{"compound": "Ge11Si18P3", "space_group": "P1", "method": "DFT-r2SCAN", "shear modulus [GPa]": 37.6, "Young's modulus [GPa]": 97.9, "Poisson ratio": 0.30, "density [g/cm³]": 3.47, "hydrostatic bulk modulus [GPa]": 82.2, "universal anisotropy index": 0.77}
{"compound": "SrNi5P3", "space_group": "Cmcm", "system": "neutral V_P defect, 8f position, fractional coordinates 0, 0.38, 0.54, phosphorus-rich environment", "method": "DFT-r2SCAN", "defect formation energy [eV]": 2.9}
{"compound": "Bi2Te3/In2Se3-down heterobilayer", "method": "r2SCAN+rVV10", "binding energy [meV/Å²]": 12.6, "spacing [Å]": 3.59, "interface dipole [eV]": 0.000273}
{"compound": "UFe6Ga6", "space_group": "Immm", "method": "DFT-r2SCAN", "states at the Fermi level per eV per atom of its element (U 6d)": 0.46, "states at the Fermi level per eV per atom of its element (U 5f)": 1.41, "states at the Fermi level per eV per atom of its element (Fe 3d)": 0.66, "states at the Fermi level per eV per atom of its element (Ga 4s)": 0.032, "states at the Fermi level per eV per atom of its element (Ga 4p)": 0.29}
{"compound": "La2CuZnSi2", "space_group": "P-6m2", "method": "DFT-r2SCAN", "site moments (La) [μB]": 0.07}
{"compound": "Sn5(PO4)6", "space_group": "R-3", "method": "DFT-r2SCAN", "mean electronic permittivity": 2.93}
{"compound": "Cs3HF2", "space_group": "P-3m1", "method": "r2SCAN + SOC", "valence spin splitting [meV]": 0.00, "valence spin splitting coefficient α [eV Å]": 0.00, "conduction spin splitting [meV]": 0.00, "conduction spin splitting coefficient α [eV Å]": 0.00}
{"compound": "ordered TiW0.5Mo0.5SSe3", "space_group": "Pmm2", "system": "-1% (010) biaxial strain", "method": "HSE06+D3(BJ)", "theoretical band gap [eV]": 0.0}
{"compound": "ZnInGaTe4", "space_group": "I-4", "method": "r2SCAN+rVV10", "mean electron mass [electron masses]": 0.34}
{"compound": "La2AgCuO2S2", "space_group": "P-4m2", "method": "DFT-r2SCAN", "nearest neighbours (La–O) [Å]": 2.37, "nearest neighbours (Ag–S) [Å]": 2.55, "nearest neighbours (Cu–S) [Å]": 2.55}
{"compound": "Sc11Ir4", "space_group": "Fm-3m", "method": "DFT-r2SCAN", "reflectance (450 nm) [%]": 46, "reflectance (550 nm) [%]": 46, "reflectance (633 nm) [%]": 46, "reflectance (650 nm) [%]": 46}
{"compound": "AgBi2Cl8", "space_group": "P-1", "method": "r2SCAN+rVV10 shifted to the HSE06 gap", "refractive index at long wavelengths": 2.10, "electronic permittivity": 4.43, "refractive index at 589 nm": 2.00, "birefringence at long wavelengths": 0.334, "birefringence at 589 nm": 0.722, "onset of direct absorption at 1 per μm [eV]": 1.70}
{"compound": "K4SnSe4", "space_group": "P-421c", "method": "r2SCAN+rVV10", "energy of formation [eV per atom]": -1.2}
{"compound": "cubic Laves phase LuIr2", "method": "DFT-r2SCAN", "electron phonon coupling lambda": 0.43, "three lowest branches share of lambda [%]": 21, "superconducting temperature [K]": 0.30, "superconducting temperature anisotropic [K]": 0.41, "superconducting temperature by McMillan's formula [K]": 0.34, "superconducting temperature by Allen and Dynes formula [K]": 0.35, "experimental value": "superconducting temperature = 2.47 K (C15)"}
{"compound": "CaLaO2", "space_group": "I41/amd", "method": "DFT-r2SCAN", "bulk modulus [GPa]": 123}
{"compound": "AcHf2N3(0001) surface", "space_group": "P-3m1", "method": "DFT-r2SCAN", "work function [eV]": 3.1}
{"compound": "Bi3InSe6", "space_group": "R3m", "method": "r2SCAN + SOC", "valence spin splitting [meV]": 72, "valence spin splitting coefficient α [eV Å]": 1.2, "conduction spin splitting [meV]": 69, "conduction spin splitting coefficient α [eV Å]": 1.5}
{"compound": "Mg2RuZn", "space_group": "Imm2", "method": "DFT-r2SCAN", "shear modulus [GPa]": 44.5, "Young's modulus [GPa]": 114, "Poisson ratio": 0.29, "density [g/cm³]": 5.70, "hydrostatic bulk modulus [GPa]": 85.8, "universal anisotropy index": 2.6}
{"compound": "BaAu4Al8Si", "space_group": "P4mm", "method": "DFT-r2SCAN", "mean Bader basin volume (Ba) [Å³]": 24.2, "mean Bader basin volume (Au) [Å³]": 37.2, "mean Bader basin volume (Al) [Å³]": 8.5, "mean Bader basin volume (Si) [Å³]": 29.3}
{"compound": "Hf3Ru2Ag", "space_group": "P4/mmm", "method": "DFT-r2SCAN", "absorption of a small sphere in water (400 to 700 nm) [μm²/μm³]": 15, "absorption of a small sphere in water (700 to 1350 nm) [μm²/μm³]": 5.2}
{"compound": "NiPdGe", "space_group": "P-62m", "method": "DFT-r2SCAN", "net moment [μB per atom]": 0.0}
{"compound": "Mn2Sn", "space_group": "P-62m", "method": "DFT-r2SCAN", "density of states within about 0.2 eV of the Fermi level [states/eV per atom]": 0.554, "spin polarisation near the Fermi level [%]": -50.25, "largest spin moment on one atom [μB]": 3.447}
{"compound": "Sr4Zr4O11", "space_group": "P1", "method": "DFT-r2SCAN", "energy of formation [eV per atom]": -3.4}
{"compound": "Hf2FeGe", "space_group": "P21/m", "method": "r2SCAN + SOC", "orbital moments (spins along b, Fe) [μB]": 0.062}
{"compound": "TlScSeS", "space_group": "R3m", "method": "r2SCAN+rVV10", "theoretical least direct gap [eV]": 1.81, "theoretical band gap with spin-orbit coupling [eV]": 0.63}
{"compound": "Sc2YAl2N5", "space_group": "R3m", "system": "+3% biaxial strain in the (0001) plane", "method": "DFT-HSE06", "lowest optical phonon at the zone centre (negative if imaginary) [cm⁻¹]": 105.0}
{"compound": "1T-SnS2", "system": "hole-type charge carriers", "method": "HSE06 + SOC", "highest power factor over relaxation time (300 K) [×10¹⁰ W/(m K² s)]": 38, "highest power factor over relaxation time (600 K) [×10¹⁰ W/(m K² s)]": 91, "highest power factor over relaxation time (900 K) [×10¹⁰ W/(m K² s)]": 130}
{"compound": "MoRh2Zn", "space_group": "P4/mmm", "method": "DFT-r2SCAN", "resistivity at 300 K [μΩ cm]": 12}
{"compound": "Sr2MgZn6", "space_group": "P-3m1", "method": "DFT-r2SCAN", "colour CIELAB (L*)": 89, "colour CIELAB (a*)": 1, "colour CIELAB (b*)": 5, "colour CIELAB (C*)": 5}
{"compound": "Hg2SeTe", "space_group": "P3m1", "system": "+2.25% uniaxial strain along [1-100], other dimensions held", "method": "DFT-r2SCAN", "remark": "without LO-TO splitting", "top optical phonon [cm⁻¹]": 163}
{"compound": "Ba(OH)2·H2O", "space_group": "Pmc21", "method": "r2SCAN+rVV10", "highest phonon frequency [cm-1]": 3762, "highest longitudinal phonon frequency at gamma [cm-1]": 3762, "mean phonon frequency [cm-1]": 950, "Debye temperature of the mean phonon frequency [K]": 1822, "widest phonon gap [cm-1]": 1107, "zero point energy [meV/atom]": 176.6}
{"compound": "SrPd4CuIn2", "space_group": "R-3m", "method": "DFT-r2SCAN", "theoretical band gap [eV]": 0.0}